Mg2OSe [Pmmn], nitrogen substituting for oxygen by r2SCAN with HSE06 band edges => zero-phonon line for electron capture in charge state 0 2.49 eV, relaxation energy for electron capture in charge state 0 0.74 eV, average phonon energy ⟨ħω⟩ for electron trapping at a defect of charge 0 50 meV, lower-bound estimate of the Huang–Rhys parameter S for electron trapping in charge state 0 14.8, classical activation energy for non-radiative electron capture by a centre of charge 0 1.03 eV, emission peak energy for radiative electron capture in charge state 0 1.75 eV